Computed values

| formula | space group | method | result |
|---|---|---|---|
| KAlSeTe | P21 | PET-OMat-S (machine-learned potential) | unit cell volume 534.4 Å³; number of formula units Z 4 |
| potassium manganese chloride | Pnma | DFT (r2SCAN) | unit cell volume (20 atoms) 489.4 Å³ |
| Y6CN2S2 | C2/m | DFT (r2SCAN) | unit cell volume (Z = 2) 419.5 Å³; volume per atom 19.07 Å³ |
| Y2Ag2SeSTe2 | Cm | DFT (r2SCAN) | unit cell volume 425.0 Å³; number of formula units Z 2 |
| AlGa₃AsP₃ | Pmm2 | DFT (LDA) | unit cell volume 162.9 Å³; number of formula units Z 1 |
| Eu₅Dy₅Ge₆ | Amm2 | PBE+U | unit cell volume 901.1 Å³; number of formula units Z 2; volume per atom 28.16 Å³ |
| Ir₄Rh₅ | I4/mmm | DFT (r2SCAN) | unit cell volume (18 atoms) 250.7 Å³ |
| Mg₂Na₄Se₃S | Fmm2 | DFT (PBEsol) | unit cell volume 1076 Å³; number of atoms in the cell 40 |
| Sn₅Al₂Sr₅ | C2/m | DFT (r2SCAN) | unit cell volume 775.4 Å³; number of atoms in the cell 24; volume per atom 32.31 Å³ |
| NiGaTe2 | P3m1 | r2SCAN+rVV10 | unit cell volume 475.6 Å³; number of formula units Z 5; volume per atom 23.78 Å³ |
| MgSnBr6 | R-3 | DFT (PBEsol) | unit cell volume (hexagonal axes, 24 atoms) 672.4 Å³ |
| LuAl2GaO6 | R3 | DFT (PBEsol) | unit cell volume (hexagonal axes, Z = 3) 297.8 Å³; volume per atom 9.926 Å³ |
| Cu₂SrSi₂ | I4/mmm | PET-OMAD-S (machine-learned potential) | unit cell volume (Z = 2) 168.3 Å³; volume per atom 16.83 Å³ |
| PbSiGe₂ | C2/m | DFT (PBEsol) | unit cell volume (16 atoms) 415.0 Å³ |
| FeB-type hafnium monosilicide | Pnma | DFT (PBEsol) | unit cell volume 134.2 Å³; number of atoms in the cell 8; volume per atom 16.78 Å³ |
| Y2HfIr3 | P4/mmm | DFT (r2SCAN) | unit cell volume (6 atoms) 114.7 Å³ |